* tetragonal AsInPt6 (P4/mmm, tetragonal): r2SCAN meta-GGA density of states at the Fermi level 0.61 per eV per atom
* trigonal CN2O2Y2 (P-3m1, trigonal): WC E_form -2.27 eV atom⁻¹
* Sr2ZnBiP (P21/m), Zn vacancy: DD-RSH-CAM (0/-1) charge transition level above the VBM 0.31 eV, (0/-1) charge transition level below the CBM 0.61 eV, (-1/-2) charge transition level above the VBM 0.37 eV, (-1/-2) charge transition level below the CBM 0.56 eV
* tetragonal AsO10V3 (P-4m2, tetragonal): r²SCAN+rVV10 and r²SCAN orientationally averaged clamped-ion permittivity 4.92
* tetragonal Cd2GaNaTe4 (I-42m, tetragonal): r²SCAN+rVV10 formation energy relative to the convex hull 27 meV atom⁻¹, cohesive energy Ec 2.69 eV atom⁻¹, density 5.04 g/cm^3, formation energy with SOC -0.578 eV atom⁻¹
* Hf2ZrNi4Bi4 (I-42m): r2SCAN meta-GGA elastic constant C11 195 GPa, elastic constant C12 64.9 GPa, elastic constant C13 63.1 GPa, elastic constant C33 188 GPa, elastic constant C44 55.0 GPa, elastic constant C66 59.2 GPa
* tetragonal B2CrMo2(110) surface (P4/mbm, tetragonal), spin polarization neglected: DFT (PBEsol) γ_surf 3.73 J m-2
* VNiSi (Imma): DFT (PBEsol) lowest ω_opt(Γ) (< 0 if imaginary) 120.8 cm⁻¹, electron-phonon mass enhancement parameter λ 0.292, electronic mean free path ℓ at 300 K 4.067 nm